Within HSE06, C9H12ClN3O4 [P-1] is found to have a calculated min. direct gap of 3.39 eV and a calculated electronic band gap E_g with SOC included of 3.24 eV. Within r2SCAN+rVV10, C2H9Ag2N2S3Sb [Pc] is found to have a calculated min. direct gap of 2.52 eV and a calculated electronic band gap E_g with SOC included of 2.43 eV. Within HSE06, NaUVO6 [P2_1/c] is found to have a calculated min. direct gap of 3.85 eV, a calculated electronic band gap E_g with SOC included of 3.63 eV and a calculated smallest direct gap including spin–orbit coupling (SOC) of 3.63 eV. Within HSE06, α-Cu2P2O7 is found to have a calculated min. direct gap of 4.34 eV. KNaTeF6 [P312] was studied in HSE06, where its calculated min. direct gap equals 5.29 eV, its calculated electronic band gap E_g with SOC included equals 5.09 eV and its calculated smallest direct gap including spin–orbit coupling (SOC) equals 5.16 eV. Within HSE06, Gd2MgTiO6 [P2_1/c] is found to have a calculated min. direct gap of 5.09 eV. Within HSE06, Ba2Cu3VS6 [C2/c] is found to have a calculated min. direct gap of 1.66 eV and a calculated electronic band gap E_g with SOC included of 1.55 eV. RbNaFe2Br8 [C2/m] was studied in HSE06, where its calculated min. direct gap equals 3.05 eV. Within HSE06, K2Fe(SO4)2·2H2O [P-1] is found to have a calculated min. direct gap of 4.35 eV. Within r2SCAN+U, NaLiPuBr6 [P-31c] is found to have a calculated min. direct gap of 1.18 eV and a calculated electronic band gap E_g with SOC included of 1.11 eV. Within HSE06, Ca2Ti3O8 [P6_3mc] is found to have a calculated min. direct gap of 4.46 eV and a calculated electronic band gap E_g with SOC included of 4.17 eV. C8H10N2OS [P-1] was studied in HSE06, where its calculated min. direct gap equals 4.44 eV and its calculated electronic band gap E_g with SOC included equals 4.34 eV.